Simulation summary

Ca2TiO4 (Fddd, #70) (temperature: 300 K) was studied in r2SCAN, where its phonon thermal conductivity (κph) equals 5.2 W/m·K, its lattice thermal conductivity κ_pure of isotopically pure material equals 5.2 W/m·K, its lattice thermal conductivity at a grain size of 100 nm equals 4.0 W/m·K, its thermal diffusivity due to phonons equals 2.3 mm²/s, its CV equals 2.25 MJ/(m³ K) and its heat-capacity-weighted anharmonic phonon linewidth as a percentage of frequency equals 2.7. Within r2SCAN, Zn2MnS3 (Cc) (at 300 K) is found to have a phonon thermal conductivity (κph) of 22 W/m·K, a lattice thermal conductivity κ_pure of isotopically pure material of 23 W/m·K, a lattice thermal conductivity at a grain size of 100 nm of 7.5 W/m·K, a thermal diffusivity due to phonons of 12 mm²/s, a CV of 1.86 MJ/(m³ K) and a heat-capacity-weighted anharmonic phonon linewidth as a percentage of frequency of 1.8. θ-Al2O3 (C2/m, #12) (temperature: 600 K) was studied in r2SCAN, where its phononic part of the thermal conductivity for heat flow along the crystallographic a axis equals 13 W/m·K, its lattice thermal conductivity κl in the b direction equals 22 W/m·K and its lattice thermal conductivity κl in the c direction equals 15 W/m·K. Within r2SCAN, Tl2SnO3 (Pnma, #62) (temperature: 300 K) is found to have a phononic part of the thermal conductivity for heat flow along the crystallographic a axis of 0.75 W/m·K, a lattice thermal conductivity κl in the b direction of 3.2 W/m·K and a lattice thermal conductivity κl in the c direction of 0.45 W/m·K. orthorhombic perovskite CuSeO3 (temperature: 300 K) was studied in r2SCAN, where its phononic part of the thermal conductivity for heat flow along the crystallographic a axis equals 4.8 W/m·K, its lattice thermal conductivity κl in the b direction equals 6.6 W/m·K and its lattice thermal conductivity κl in the c direction equals 4.3 W/m·K. Within r2SCAN, RuPSe (P21/c, #14) (temperature: 600 K) is found to have a phonon thermal conductivity (κph) of 13 W/m·K, a lattice thermal conductivity κ_pure of isotopically pure material of 14 W/m·K, a lattice thermal conductivity at a grain size of 100 nm of 8.5 W/m·K, a thermal diffusivity due to phonons of 5.5 mm²/s, a CV of 2.44 MJ/(m³ K) and a heat-capacity-weighted anharmonic phonon linewidth as a percentage of frequency of 0.54. Al8SbAs7 (F-43m, #216) (temperature: 300 K) was studied in r2SCAN, where its phonon thermal conductivity (κph) equals 57 W/m·K, its lattice thermal conductivity κ_pure of isotopically pure material equals 58 W/m·K, its lattice thermal conductivity at a grain size of 100 nm equals 16 W/m·K, its thermal diffusivity due to phonons equals 37 mm²/s, its CV equals 1.55 MJ/(m³ K) and its heat-capacity-weighted anharmonic phonon linewidth as a percentage of frequency equals 0.29. Ba3In2P4 (Pnnm, #58) (temperature: 300 K) was studied in r2SCAN+rVV10, where its phonon thermal conductivity (κph) equals 3.0 W/m·K, its lattice thermal conductivity κ_pure of isotopically pure material equals 3.0 W/m·K, its lattice thermal conductivity at a grain size of 100 nm equals 1.9 W/m·K, its thermal diffusivity due to phonons equals 2.3 mm²/s, its CV equals 1.30 MJ/(m³ K) and its heat-capacity-weighted anharmonic phonon linewidth as a percentage of frequency equals 1.5. Within r2SCAN, SrAg(SeO3)2 (C2/c, #15) (temperature: 300 K) is found to have a phonon thermal conductivity (κph) of 2.2 W/m·K, a lattice thermal conductivity κ_pure of isotopically pure material of 2.2 W/m·K, a lattice thermal conductivity at a grain size of 100 nm of 1.8 W/m·K, a thermal diffusivity due to phonons of 1.1 mm²/s, a CV of 2.00 MJ/(m³ K) and a heat-capacity-weighted anharmonic phonon linewidth as a percentage of frequency of 3.1. Co2TeO3 (C2/c, #15) (temperature: 600 K) was studied in r2SCAN+U, where its phononic part of the thermal conductivity for heat flow along the crystallographic a axis equals 3.9 W/m·K, its lattice thermal conductivity κl in the b direction equals 1.4 W/m·K and its lattice thermal conductivity κl in the c direction equals 2.5 W/m·K. Sr2Bi2O5 (Pnma, #62) (temperature: 600 K) was studied in r2SCAN, where its phonon thermal conductivity (κph) equals 1.6 W/m·K, its lattice thermal conductivity κ_pure of isotopically pure material equals 1.6 W/m·K, its lattice thermal conductivity at a grain size of 100 nm equals 1.3 W/m·K, its thermal diffusivity due to phonons equals 0.76 mm²/s, its CV equals 2.09 MJ/(m³ K) and its heat-capacity-weighted anharmonic phonon linewidth as a percentage of frequency equals 6.8. Within r2SCAN, SrZrSi2O7 (P21/c) (at 300 K) is found to have a phononic part of the thermal conductivity for heat flow along the crystallographic a axis of 3.5 W/m·K, a lattice thermal conductivity κl in the b direction of 2.9 W/m·K and a lattice thermal conductivity κl in the c direction of 3.5 W/m·K. K2SmMoO4(PO4) (Ibca, #73) (temperature: 300 K) was studied in r2SCAN, where its phononic part of the thermal conductivity for heat flow along the crystallographic a axis equals 0.68 W/m·K, its lattice thermal conductivity κl in the b direction equals 0.66 W/m·K and its lattice thermal conductivity κl in the c direction equals 0.69 W/m·K. Within r2SCAN, K2Zn3(SeO3)4 (C2/c) (at 300 K) is found to have a phonon thermal conductivity (κph) of 0.68 W/m·K, a lattice thermal conductivity κ_pure of isotopically pure material of 0.68 W/m·K, a lattice thermal conductivity at a grain size of 100 nm of 0.64 W/m·K, a thermal diffusivity due to phonons of 0.34 mm²/s, a CV of 2.02 MJ/(m³ K) and a heat-capacity-weighted anharmonic phonon linewidth as a percentage of frequency of 7.6. Ti3W(PO4)6 (R3, #146) (temperature: 300 K) was studied in r2SCAN, where its lattice thermal conductivity κl in the c direction equals 1.3 W/m·K. Within r2SCAN, NaIO3 (Pnma, #62) (temperature: 300 K) is found to have a phonon thermal conductivity (κph) of 1.6 W/m·K, a lattice thermal conductivity κ_pure of isotopically pure material of 1.6 W/m·K, a lattice thermal conductivity at a grain size of 100 nm of 1.4 W/m·K, a thermal diffusivity due to phonons of 0.71 mm²/s, a CV of 2.24 MJ/(m³ K) and a heat-capacity-weighted anharmonic phonon linewidth as a percentage of frequency of 3.9. GdYV2O8 (I-4m2) (at 600 K) was studied in r2SCAN, where its phonon thermal conductivity (κph) equals 4.0 W/m·K, its lattice thermal conductivity κ_pure of isotopically pure material equals 4.0 W/m·K, its lattice thermal conductivity at a grain size of 100 nm equals 3.3 W/m·K, its thermal diffusivity due to phonons equals 1.4 mm²/s, its CV equals 2.78 MJ/(m³ K) and its heat-capacity-weighted anharmonic phonon linewidth as a percentage of frequency equals 4.5. Within r2SCAN, Li5AlO4 (Pmmn) (at 300 K) is found to have a phononic part of the thermal conductivity for heat flow along the crystallographic a axis of 10 W/m·K, a lattice thermal conductivity κl in the b direction of 7.7 W/m·K and a lattice thermal conductivity κl in the c direction of 9.1 W/m·K. Within r2SCAN, In2TeO6 (P321, #150) (temperature: 600 K) is found to have a phonon thermal conductivity (κph) of 4.1 W/m·K, a lattice thermal conductivity κ_pure of isotopically pure material of 4.1 W/m·K, a lattice thermal conductivity at a grain size of 100 nm of 2.9 W/m·K, a thermal diffusivity due to phonons of 1.3 mm²/s, a CV of 3.08 MJ/(m³ K) and a heat-capacity-weighted anharmonic phonon linewidth as a percentage of frequency of 2.6. Within r2SCAN, Sr3InRhO6 (R-3c, #167) (temperature: 300 K) is found to have a phonon thermal conductivity (κph) of 5.6 W/m·K, a lattice thermal conductivity κ_pure of isotopically pure material of 5.6 W/m·K, a lattice thermal conductivity at a grain size of 100 nm of 4.0 W/m·K, a thermal diffusivity due to phonons of 2.3 mm²/s, a CV of 2.48 MJ/(m³ K) and a heat-capacity-weighted anharmonic phonon linewidth as a percentage of frequency of 1.9. Within r2SCAN, ZnAlON (Pca21, #29) (temperature: 300 K) is found to have a phonon thermal conductivity (κph) of 20 W/m·K, a lattice thermal conductivity κ_pure of isotopically pure material of 21 W/m·K, a lattice thermal conductivity at a grain size of 100 nm of 11 W/m·K, a thermal diffusivity due to phonons of 8.1 mm²/s, a CV of 2.42 MJ/(m³ K) and a heat-capacity-weighted anharmonic phonon linewidth as a percentage of frequency of 0.71. Within r2SCAN, KYO2 (R-3m, #166) (temperature: 300 K) is found to have a phononic part of the thermal conductivity for heat flow along the crystallographic a axis of 11 W/m·K, a lattice thermal conductivity κl in the b direction of 11 W/m·K and a lattice thermal conductivity κl in the c direction of 4.7 W/m·K. Within r2SCAN+rVV10, ZrTeSeS (P21/m, #11) (temperature: 600 K) is found to have a phonon thermal conductivity (κph) of 2.0 W/m·K, a lattice thermal conductivity κ_pure of isotopically pure material of 2.0 W/m·K, a lattice thermal conductivity at a grain size of 100 nm of 1.6 W/m·K, a thermal diffusivity due to phonons of 1.2 mm²/s, a CV of 1.66 MJ/(m³ K) and a heat-capacity-weighted anharmonic phonon linewidth as a percentage of frequency of 4.7. Within r2SCAN, hexagonal Gd2O3 (P-3m1, #164) (temperature: 600 K) is found to have a phononic part of the thermal conductivity for heat flow along the crystallographic a axis of 2.6 W/m·K, a lattice thermal conductivity κl in the b direction of 2.6 W/m·K and a lattice thermal conductivity κl in the c direction of 2.5 W/m·K.